Calculated properties

orthorhombic BiSbSe₂S₂ (#36) by r2SCAN+rVV10 => magnetic moment per formula unit 0.00 μB
hexagonal CaSnN₂ (#194) by r2SCAN => magnetic moment per formula unit 0.00 μB